Calculated properties

formula; space group; method; energy above hull [meV/atom]; cohesive energy [eV/atom]; density [g/cm³]; formation energy with spin-orbit coupling [eV/atom]
ThSO₆H₂; Pnma; DFT-r2SCAN; 0.0; 5.26; 4.75; -2.202